DFT results

According to r²SCAN, Li4MgTiAl2 in R-3m has an average volume per atom of 16 A^3/atom.
According to PBEsol, beta-Mg₂Si ([001] axis strained uniaxially by +1.5%) has a calculated density of 1.994 g/cm^3, an average nearest-neighbor distance of 2.748 Å, a d_min(Si–first shell) of 2.748 Å, a distance from Si to its farthest first-shell neighbor of 2.748 Å and a strain averaged over the two transverse directions of -0.247 %. Experiment gives unstrained Mg2Si (antifluorite, Fm-3m) a density of 2 g/cm³.
According to HSE06, beta-Zn₂P₂O₇ (remark: without LO-TO splitting) has a highest phonon wavenumber at q = 0 (without LO–TO splitting) of 1137 1/cm.
According to r²SCAN, Cs₂SrV₂O₇ in R3̄m, #166 has a net spin moment of 0.0 μ_B/atom.
According to PBEsol, Ge: germanium with 1 B, 1 Sn and 2 H added, and 3 Ge removed, in charge state −1, structure 7a9817 has an energy relative to the starting structure of -0.34 eV.
At the r²SCAN level, MgMn2Ru in F-43m shows a net spin moment of 0.0 μ_B/atom.
At the r2SCAN+U level, Ac₂CoMnO₆ in P1̄, #2 shows a calculated smallest valence-to-conduction band separation at the same k-point of 2.10 eV.
According to r²SCAN, Pr₄Sc₅Rh₇O₂₄ in P1̄, #2 (remark: 4f levels left out) has a calculated energy gap of 1.0 eV.